Calculated properties

## Ta2SiB [P63/mmc]
PBEsol results
heat of formation: -0.59 eV/atom

## AlAuK2Cl6 [C2]
r2SCAN + spin-orbit coupling results
valence-band spin splitting Δv: 0.00 meV
spin-orbit-induced spin splitting in the conduction band: 0.00 meV

## Mg12La [I4/mmm]
r²SCAN results
computed band gap: 0.00 eV

## Ga3NP2 [Imm2], -0.8% biaxial strain in the (001) plane
MACE-MPA-0+D3(BJ) (machine-learned potential) results
atomic volume: 16.7 A^3/atom

## KBi(SO4)Cl2 [P212121]
HSE06 results
computed band gap: 5.32 eV

## AlGa3N4 [Cm], nitrogen-on-gallium antisite defect, site 2a at 0 0 0, in the growth that favours it most
r2SCAN with HSE06 band edges results
E_form at the VBM (q = +2): 6.28 eV
E_form at the VBM (q = +1): 6.89 eV
E_form at the VBM (q = 0): 8.82 eV
E_form at the VBM (q = -1): 11.31 eV
E_form at the VBM (q = -2): 15.18 eV

## Pd7Nb [I4/mmm]
r²SCAN results
ratio of absorption cross-section to particle volume for a small sphere suspended in water at wavelengths of 400 to 700 nm: 11 μm²/μm³
ratio of absorption cross-section to particle volume for a small sphere suspended in water at wavelengths of 700 to 1350 nm: 2.6 μm²/μm³

## Rb2NaIn3Te6 [Fmmm]
Meep, on r2SCAN+rVV10 with the gap of HSE06 results
wire-grid PER at 248 nm: 55.1 dB
wire-grid transmittance T at λ = 248 nm: 40 %

## Sc2Ba3F12 [P4/mbm]
r²SCAN results
static εr: 10.8

## MgTe2O5 [Pbcn], nitrogen on the oxygen site, site 4c at 0 0.44 0.25, in the growth that favours it most
r2SCAN with HSE06 band edges results
remark: further charges may be stable
E_form at the VBM (q = 0): 3.54 eV
E_form at the VBM (q = -1): 4.11 eV

## UK2Sb2S6 [C2/m]
HSE06 results
computed direct gap Eg^dir: 2.28 eV

## PuRbO4 [P21/c]
r2SCAN+U results
net spin moment: 0.00 Bohr magnetons per atom

## ZnMgNd2As2O2 [P-4m2]
r2SCAN+rVV10 results
remark: 4f levels left out
computed band gap: 1.54 eV

## SrPd3In2 [P63/mmc]
r²SCAN results
width of the energy range where the principal components of Re ε differ in sign: 0.00 eV
average interband ε₂ between 800 and 2500 nm: 20

## CaRh6Si3As [P-6m2]
r²SCAN results
ħω_p: 3.29 eV
RMS Fermi velocity: 4.31 ×10⁵ m/s
electrical resistivity times electron MFP: 20.1 ×10⁻¹⁶ Ω m²
minimum unscreened plasma frequency: 3.18 eV
largest intraband plasma frequency: 3.35 eV
product of resistivity and electron mean free path along the most favourable axis: 19.7 ×10⁻¹⁶ Ω m²

## TaSb2PO10 [Fmmm], at 8 GPa
HSE06@PBE results
computed minimum direct band gap: 4.153 eV

## CaMn2Bi2 [P-3m1]
r2SCAN+rVV10 results
computed direct gap Eg^dir: 0.97 eV
computed band gap including spin-orbit coupling: 0.10 eV

## Sn6Ti6Hf [P6/mmm]
r²SCAN results
average Bader charge of Hf: 1.30 e
average Bader charge of Ti: 0.92 e
average Bader charge of Sn: -1.14 e

## Si2CN4 [Aea2], chromium on the carbon site
r2SCAN with HSE06 band edges results
(2+/+) level relative to the valence band maximum: 0.57 eV
(2+/+) level's depth below the conduction band minimum: 5.20 eV
(+/0) level relative to the valence band maximum: 1.99 eV
(+/0) level's depth below the conduction band minimum: 3.78 eV
(0/-) level relative to the valence band maximum: 3.66 eV
(0/-) level's depth below the conduction band minimum: 2.11 eV

## AuAsTe4 [C2/m], (010) surface, 4.2 Å film
MGGAC results
work function φ: 4.47 eV

## BeZnSe2 [I-42d], at 600 K
r²SCAN results
a-axis lattice thermal conductivity of a single 100 nm grain: 4.5 W/m·K
grain-interior phonon thermal conductivity parallel to b at 100 nm grain size: 4.5 W/m·K
c-axis lattice thermal conductivity of a single 100 nm grain: 4.2 W/m·K

## MnK2RbH6 [Fm-3m]
r²SCAN results
energy above hull (E_hull): 35 meV/atom
cohesion energy: 2.17 eV/atom
calculated density: 2.41 g/cc

## perovskite NdScO3(001)/orthorhombic BaTiO3(010) interface
r2SCAN+rVV10 results
work of separation W_sep: 2.78 J m⁻²
minimum interfacial distance: 2.02 Å
potential step due to the interface dipole: -0.0103 eV

## Zn4Sr2GeSi3 [P-4m2]
WC results
computed band gap: 0.00 eV

## Os2TiSi [Fm-3m]
HSE06 results
remark: without LO-TO splitting
ω_max(Γ): 318 cm^-1

## Cd6S5Te [R3], +1% uniaxial strain along [1-100]
evGW0@r2SCAN results
computed band gap: 1.99 eV

## α-Li3N(10-10) covered by fcc Cu(110)
r2SCAN+rVV10 with HSE06 band edges results
remark: this method failed a lab check: a barrier's change between two metals on one substrate
n-type Schottky barrier: 0.123 eV
p-type Schottky barrier: 1.88 eV

## Ti3CrSe8 [R-3m]
r2SCAN+rVV10 results
net spin moment: 0.00 Bohr magnetons per atom

## CuY3SiS7 [P63], (11-21) surface
r²SCAN results
surface energy γ: 0.76 J m⁻²

## RbK5F6 [C2/m]
r2SCAN shifted to the HSE06 gap results
photon energy at which the direct absorption coefficient reaches 1 μm⁻¹: 8.16 eV
computed energy difference ΔE (absorption onset minus band gap): 0.02 eV
photon energy at which the direct absorption coefficient reaches 10 μm⁻¹: 8.91 eV
linear absorption coefficient (direct transitions, 589 nm): 0.00 per μm
photovoltaic efficiency limit of a 0.5 μm film from direct optical transitions: 0.0 %

## Si4TeS3 [Pmn21]
HSE06 results
computed direct gap Eg^dir: 0.76 eV
computed band gap including spin-orbit coupling: 0.51 eV

## Fe4Co3 [R-3m]
r²SCAN results
remark: metallic, and in good metals electrons carry most of the heat
bulk/shear modulus ratio: 1.84
longitudinal wave speed cL: 6.37 km s⁻¹
vt: 3.58 km s⁻¹
mean sound velocity vm: 3.98 km s⁻¹
Debye temperature: 527 K
minimum lattice thermal conductivity: 1.5 W/m·K